formula, symmetry, theory, remark, result
Ag2In3, P-3m1, r2SCAN meta-GGA, -, total spin moment per formula unit 0.00 μB
tetragonal RuMnLuSi2, I-4m2, r2SCAN meta-GGA, another spin order may be lower, magnetic moment 2.79 μB per formula unit
ScFeB4, Pbam, r2SCAN meta-GGA, -, magnetic moment 0.00 μB per formula unit
monoclinic CoZnSr3O6, C2/c, r2SCAN+U, -, magnetic moment 0.00 μB per formula unit
Ta4NbV3, Pmmm, r2SCAN meta-GGA, -, total spin moment 0.00 μB per formula unit
monoclinic MnBaP2O7, P21/c, r2SCAN+U, -, total spin moment per formula unit 0.00 μB
VMn2B2C, Cmmm, DFT (PBE), -, net magnetic moment 0.00 μB per formula unit
monoclinic tantalum tetrabromide, C2/m, r2SCAN+rVV10, -, net magnetic moment 0.00 μB per formula unit
tetragonal Ga8CoSm2, P4/mmm, r2SCAN meta-GGA, 4f moments left out, total magnetic moment 0.00 μB per formula unit
tetragonal Al2Rh4FeAg, P4/mmm, r2SCAN meta-GGA, another spin order may be lower, total magnetic moment 4.82 μB/formula unit
hexagonal Pb2Pd3La3, P63/mcm, DFT (PBEsol), -, net moment per formula unit 0.00 μB
Cs2RbCoO3, P213, r2SCAN meta-GGA, another spin order may be lower, magnetic moment 4.00 μB per formula unit
orthorhombic Ga3InFe2Mn2, Fmmm, MS-PBEl, not the ground state, total magnetic moment per formula unit 9.72 μB
RbK3Pt2C4, P-3m1, r2SCAN+rVV10, -, net moment 0.00 μB per formula unit
Sr2CeO4, Pbam, r2SCAN+rVV10, -, total magnetic moment 0.00 μB per formula unit
monoclinic Ti3LaO6, C2/c, r2SCAN+U, -, net magnetic moment 0.00 μB/formula unit
triclinic strontium germanate, P-1, r2SCAN+rVV10, -, magnetic moment 0.00 μB per formula unit
TiMoRu2P2, P21/m, DFT (PBEsol), -, net moment 0.00 μB/formula unit
tetragonal Al4Ni15V, P4/mmm, r2SCAN meta-GGA, -, magnetic moment 2.67 μB/formula unit
hexagonal YLi2CsO3, P63mc, r2SCAN meta-GGA, -, total magnetic moment 0.00 μB/formula unit
Co6PdRu, Pmm2, r2SCAN meta-GGA, another spin order may be lower, magnetic moment 11.81 μB per formula unit
tetragonal AuLaO, P4/nmm, r2SCAN meta-GGA, -, magnetic moment per formula unit 0.00 μB
monoclinic AlInNi2O5, C2/m, r2SCAN+U, -, magnetic moment 0.00 μB/formula unit
SrCN2, Pa-3, r2SCAN+rVV10, -, total spin moment 0.00 μB/formula unit